First-principles data

With r2SCAN+rVV10, we obtain for monoclinic C₁₀H₆O₂S₂ (P2₁/c) a me* of 4.20 m_e.
With r2SCAN+rVV10, we obtain for triclinic C₁₀H₁₄LiN₅O₃ (P-1) an electric field gradient (EFG) Vzz at lithium nuclei of -0.057 ×10²¹ V/m², a ηQ(Li) of 0.82, an unsigned quadrupole coupling constant (QCC) of Li of 0.055 MHz and a highest Li NQR frequency of 0.031 MHz.
Calculations on tetragonal SrS₂ (112) covered by monoclinic LuTaO₄ (010) with r2SCAN+rVV10 with HSE06 band edges yield a valence band offset Ev(LuTaO₄) − Ev(SrS₂) of -3.73 eV and a conduction band offset Ec(LuTaO₄) − Ec(SrS₂) of -0.400 eV.
Calculations on MgAl2Se4 on MoSSe with r2SCAN+rVV10 with HSE06 band edges (remark: this method failed a lab check: barrier for holes) yield a valence band offset Ev(MoSSe) − Ev(MgAl₂Se₄) of -0.184 eV.
Calculations on the Ca vacancy in triclinic CaSi₂O₅ (P-1) (site 2i at 0.32 0.96 0.32, in the growth that favours it most) with r2SCAN with HSE06 band edges yield a formation energy at the VBM for charge state +2 of 4.34 eV, a formation energy at the VBM for charge state 0 of 4.85 eV, a formation energy at the VBM for charge state -1 of 5.49 eV and a formation energy at the VBM for charge state -2 of 7.19 eV.
With r2SCAN, we obtain for orthorhombic Ag₃PS₄ (Pmn2₁) an energy offset between the first and second valence bands of 0.22 eV.
Calculations on the SrGeO₃–La₀.₅Bi₀.₅AlO₃ heterointerface grown on SrGeO₃(001) with a dielectric-dependent hybrid + SOC yield a valence band offset Ev(SrGeO₃) − Ev(La₀.₅Bi₀.₅AlO₃) of -0.462 eV, a theoretical bandgap of SrGeO₃ of 2.571 eV and a theoretical bandgap of La₀.₅Bi₀.₅AlO₃ of 4.193 eV.
With r2SCAN, we obtain for orthorhombic Ba₂Au₅Ga₄ (Fmmm) a barium 5d density of states at the Fermi energy per eV per barium atom of 0.63, a gold 5d density of states at the Fermi energy per eV per gold atom of 0.084, a gallium 4s density of states at the Fermi energy per eV per gallium atom of 0.072 and a gallium 4p density of states at the Fermi energy per eV per gallium atom of 0.50.
Calculations on valence-band holes in orthorhombic Ba₂ScGaO₅ (Imma) with r2SCAN + SOC yield a maximum PF/τ at room temperature of 10 ×10¹⁰ W/(m K² s), a maximum PF/τ at 600 K of 24 ×10¹⁰ W/(m K² s) and a maximum PF/τ at 900 K of 31 ×10¹⁰ W/(m K² s).
With r2SCAN with HSE06 band edges, we obtain for K replacing Ba in cubic Ba₂PtZrO₆ (Fm-3m) (in the growth that favours it most) (remark: further charges may be stable) a formation energy at the VBM for charge state -1 of 1.42 eV.
With r2SCAN, we obtain for orthorhombic YbPt₂Si (Pnma) a 5d orbital population per Yb atom (occupied states) of 2.1, an Yb 5d-band center vs. EF (occupied states) of -3.91 eV, a 4f orbital population per Yb atom (occupied states) of 13.5, an Yb 4f-band center vs. EF (occupied states) of -0.83 eV, a 5d orbital population per Pt atom (occupied states) of 9.0 and a Pt 5d-band center vs. EF (occupied states) of -3.72 eV.
Calculations on orthorhombic Zn₃(OH)₂F₄ (Pnnm) with r2SCAN + SOC yield a valence-band spin splitting Δv of 0.00 meV, a spin-splitting coefficient αVB of 0.00 eV Å, a SOC-induced conduction-band spin splitting of 0.00 meV and a conduction-band spin-splitting coefficient α of 0.00 eV Å.
Calculations on monoclinic BaAuSb₃ (P2₁/m) with r2SCAN+rVV10 yield a mean net atomic charge of Ba from Bader analysis of 1.32 e, a mean net atomic charge of Au from Bader analysis of -0.75 e and a mean net atomic charge of Sb from Bader analysis of -0.19 e.
With r2SCAN, we obtain for Sc2Hf3NbN6 (C2/m) a luminous transmittance of a 10 nm thick film of 54 %, a hyperbolic bandwidth of 0.16 eV and a mean imaginary dielectric constant ε₂ due to interband transitions at wavelengths of 800 to 2500 nm of 49.
Calculations on the Al vacancy in orthorhombic Ba₂AlSbSe₅ (Cmc2₁) with r2SCAN+rVV10 with HSE06 band edges (remark: further charges may be stable) yield an E(+/2−) - E_VBM of 0.59 eV, an E_CBM - E(+/2−) of 1.33 eV, an E(2−/3−) - E_VBM of 0.69 eV and an E_CBM - E(2−/3−) of 1.23 eV.
With r2SCAN, we obtain for hexagonal YHgIn (P6₃mc) a heat of formation of -0.61 eV per atom.
Calculations on monoclinic KLiFeCl₄ (P2₁) with r2SCAN+U+rVV10 yield an electric field gradient (EFG) Vzz at potassium nuclei of -1.92 ×10²¹ V/m², a ηQ(K) of 0.26, an unsigned quadrupole coupling constant (QCC) of K of 2.80 MHz, a highest K NQR frequency of 1.41 MHz, an electric field gradient (EFG) Vzz at lithium nuclei of 0.028 ×10²¹ V/m² and a ηQ(Li) of 0.18.
With r2SCAN+U, we obtain for monoclinic Ag₃NiPd₃O₈ (C2/m) an electric field gradient (EFG) Vzz at nickel nuclei of 2.44 ×10²¹ V/m², a ηQ(Ni) of 0.14, an unsigned quadrupole coupling constant (QCC) of Ni of 9.56 MHz and a highest Ni NQR frequency of 4.80 MHz.
With r2SCAN+D3(BJ), we obtain for Ta2Sn2S7Se (P3m1) (+0.75% uniaxial strain along [11-20]) a mean atomic volume of 21.6 Å³/atom.
With r2SCAN, we obtain for Sr6In5Sn (Cmmm) an ε2 at 3 eV excluding the intraband (Drude) term of 5.9 and an ε2 at 5 eV excluding the intraband (Drude) term of 4.5.
With r2SCAN, we obtain for rhombohedral CdAl₄As₄S (R3m) an elastic stiffness C11 of 131 GPa, an elastic stiffness C12 of 45.7 GPa, an elastic stiffness C13 of 39.0 GPa, an elastic stiffness C33 of 145 GPa, an elastic stiffness C44 of 32.0 GPa and an elastic stiffness C14 of -11.3 GPa.
Calculations on tetragonal BaSrGe (P4/nmm) with r2SCAN yield a hydrostatic pressure coefficient of the energy gap of -79.9 meV/GPa, a theoretical dE_g/d ln V of 2.01 eV, a theoretical direct-gap volume deformation potential aV of 2.01 eV and a bulk modulus of 25.2 GPa.
With r2SCAN, we obtain for orthorhombic YMnInS₃ (Cmcm) an electron effective mass along the c axis of 2.2 m_e, an electron m* (∥ a) of 3.4 m_e and an effective mass of electrons along the crystallographic b axis of 8.8 m_e.
Calculations on orthorhombic PtBe₂ (Fddd) with r2SCAN yield a heat of formation of -0.66 eV per atom.